Calculated properties

1. Zr6RuCu5 (Cmmm): r2SCAN E above hull 51 meV per atom, crystal binding energy relative to isolated atoms 5.20 eV per atom, electronic density of states at the Fermi level N(EF) 0.84 per eV per atom, Sommerfeld constant without mass enhancement 23.8 mJ/(mol K²), ρ 7.72 g/cm^3
2. Rh2Se3 (Pbcn): r2SCAN E above hull 0.0 meV per atom, crystal binding energy relative to isolated atoms 4.20 eV per atom, electronic density of states at the Fermi level N(EF) 0.06 per eV per atom, Sommerfeld constant without mass enhancement 0.75 mJ/(mol K²), ρ 8.02 g/cm^3
3. AgY4Te3 (Cmmm, orthorhombic): r²SCAN+rVV10 E above hull 36 meV per atom, crystal binding energy relative to isolated atoms 4.73 eV per atom, electronic density of states at the Fermi level N(EF) 0.67 per eV per atom, Sommerfeld constant without mass enhancement 12.56 mJ/(mol K²), ρ 6.19 g/cm^3, SOC-corrected formation energy -1.221 eV per atom
4. Ga5Ru6V (Immm, orthorhombic): r2SCAN E above hull 0.0 meV per atom, crystal binding energy relative to isolated atoms 5.14 eV per atom, electronic density of states at the Fermi level N(EF) 0.64 per eV per atom, Sommerfeld constant without mass enhancement 18.2 mJ/(mol K²), ρ 10.37 g/cm^3